Simulation summary

Q: What does DFT (PBEsol) give for Mo4Al2CN in P-3m1, no. 164?
A: The unit-cell volume is 103.3 Å³ and the number of formula units Z is 1.

Task: estimate the r2SCAN meta-GGA result for Ba2CaMgAl2F14 in C2/c.
Answer: cell volume (Z = 4) 1028 Å³

Q: What does PET-OMAD-S (machine-learned potential) give for Cs2SeBr6 in Fm-3m, no. 225?
A: The cell volume (36 atoms) is 1215 Å³.

Q: What does HSEsol give for HfZrPb in P4/nmm?
A: The unit cell volume is 136.7 Å³, the number of formula units Z is 2 and the volume per atom is 22.79 Å³.

Q: What does r²SCAN+rVV10 give for SnGe8As in R-3m, no. 166?
A: The unit cell volume (hexagonal axes, 60 atoms) is 1412 Å³ and the volume per atom is 23.54 Å³.

Task: estimate the SevenNet-l3i5 (machine-learned potential) result for Ti3Pt2NiSi3 in Imm2, no. 44.
Answer: cell volume V 290.4 Å³ and number of atoms in the cell 18

Task: estimate the MACE-MPA-0 (machine-learned potential) result for Ba3SrTe4 in Pm-3m, no. 221.
Answer: unit cell volume 343.5 Å³, number of formula units Z 1 and volume per atom 42.94 Å³

Task: estimate the r²SCAN+U result for LiPdCrO4 in P2/m, no. 10.
Answer: conventional cell volume (7 atoms) 73.71 Å³

Task: estimate the r2SCAN meta-GGA result for Mn2Fe2Cu in P4/nmm, no. 129.
Answer: unit cell volume 127.0 Å³ and number of formula units Z 2

Q: What does r²SCAN+rVV10 give for In4BP3Sb2 in Cm?
A: The unit cell volume (20 atoms) is 507.4 Å³.

Task: estimate the r2SCAN meta-GGA result for KAc4AsTe4 in R-3m.
Answer: unit cell volume (hexagonal axes) 1144 Å³, number of atoms in the cell 30 and volume per atom 38.15 Å³

Task: estimate the DFT (PBE) result for Y3Co2Sn5Ge2 in Cmmm, no. 65.
Answer: volume of the unit cell 525.8 Å³ and number of atoms in the cell 24